Calculated properties

tetragonal HfSnSi2O8 [I-4m2] was studied in PET-OMat-S (machine-learned potential), where its unit-cell volume (24 atoms) equals 264.3 Å³ and its volume per atom equals 11.01 Å³.

rhombohedral FePtPdNi [R3m] was studied in PBEsol, where its unit-cell volume (hexagonal axes) equals 157.1 Å³ and its number of formula units Z equals 3.

Within r2SCAN+rVV10, tetragonal Tl2BeCl4 [I-42m] is found to have a unit-cell volume of 375.2 Å³, a number of formula units Z of 2 and a volume per atom of 26.80 Å³.

Within PBEsol, monoclinic Al3B5N8 [Cm] is found to have a unit-cell volume (32 atoms) of 241.0 Å³.

orthorhombic Sr6Ge3N4 [Ccce] was studied in PBEsol, where its unit-cell volume equals 1208 Å³, its number of formula units Z equals 4 and its volume per atom equals 23.23 Å³.

cubic Mo3In [Pm-3n] was studied in LDA, where its unit-cell volume (8 atoms) equals 127.0 Å³.

orthorhombic Au4In3Sb [Fmmm] was studied in PBEsol, where its unit-cell volume equals 714.1 Å³ and its number of formula units Z equals 4.

Within r2SCAN+D3(BJ), orthorhombic TaS2 (tantalum disulfide) [Fmm2] is found to have a unit-cell volume of 235.9 Å³ and a number of formula units Z of 4.

monoclinic NdThP3Se [P21/m] was studied in r2SCAN, where its unit-cell volume equals 559.2 Å³ and its number of formula units Z equals 4.

ZrPd6Au2 [P42/mnm] was studied in r2SCAN, where its unit-cell volume equals 287.5 Å³ and its number of atoms in the cell equals 18.

hexagonal antiperovskite Ba3NBi was studied in optPBE-vdW, where its unit-cell volume equals 345.4 Å³ and its number of formula units Z equals 2.

orthorhombic In4NAs3 [Amm2] was studied in LDA, where its unit-cell volume equals 385.2 Å³ and its number of atoms in the cell equals 16.

monoclinic GaAl3N2Sb2 [Pm] was studied in rev-vdW-DF2, where its unit-cell volume equals 147.9 Å³, its number of formula units Z equals 1 and its volume per atom equals 18.48 Å³.

Within r2SCAN, orthorhombic Sr2PdPt2 [Immm] is found to have a unit-cell volume of 231.5 Å³, a number of formula units Z of 2 and a volume per atom of 23.15 Å³.

Within PBE, tetragonal Mn5CoSb9 [P4/n] is found to have a unit-cell volume (30 atoms) of 621.0 Å³ and a volume per atom of 20.70 Å³.

Within BEEF-vdW, Ba3V2O8 [R-3m] is found to have a unit-cell volume (hexagonal axes, 39 atoms) of 647.0 Å³.

hexagonal FrInTe2 [P63/mmc] was studied in PBEsol, where its unit-cell volume (Z = 2) equals 297.8 Å³.

Within r2SCAN, monoclinic Pd3Au2 [P21/m] is found to have a unit-cell volume of 160.0 Å³, a number of atoms in the cell of 10 and a volume per atom of 16.00 Å³.

Within r2SCAN, trigonal Mg2Zn4S3Se3 [P3m1] is found to have a unit-cell volume of 265.9 Å³ and a number of atoms in the cell of 12.

Within PBE, Bi2O2S [I4/mmm] is found to have a unit-cell volume of 185.1 Å³, a number of atoms in the cell of 10 and a volume per atom of 18.51 Å³.

Within r2SCAN, hexagonal Ti4CuGaC2 [P-6m2] is found to have a unit-cell volume of 106.1 Å³ and a number of formula units Z of 1.

Within BEEF-vdW, BaAg2Si2 [I4/mmm] is found to have a unit-cell volume (Z = 2) of 224.4 Å³ and a volume per atom of 22.44 Å³.

Within HSE06, Ba2TiReO6 [Fm-3m] is found to have a unit-cell volume of 513.6 Å³, a number of formula units Z of 4 and a volume per atom of 12.84 Å³.

AlN (aluminum nitride) was studied in PBE, where its unit-cell volume equals 42.68 Å³ and its number of formula units Z equals 2.